Al<sub>5</sub>RhMo<sub>2</sub> [No. 123] / DFT-r2SCAN / cell volume V: 118.6 Å³ / number of formula units Z: 1 / volume per atom: 14.82 Å³
CoMnGe<sub>2</sub>O<sub>6</sub> [No. 15] / PBE+U / cell volume V (Z = 4): 475.2 Å³
Au8Zn2Ga [C2/m] / MACE-MPA-0 (machine-learned potential) / cell volume V (Z = 2): 384.6 Å³
NbRu3 [P63/mmc] / DFT-r2SCAN / cell volume V (Z = 2): 116.2 Å³